Sc4OsPt3 (space group No. 229), spin-orbit: if heavy | derived from Eliashberg theory (on r²SCAN's linear response, with PBEsol's spin-orbit correction) | J_d (clean limit) 0.00 MA/cm²